Simulation summary

With r2SCAN, we obtain for the 155Gd Mössbauer spectrum of Gd2Ni12P7 [P-6] a site-averaged isomer shift δIS (rel. to SmPd3 source) of 0.56 mm/s.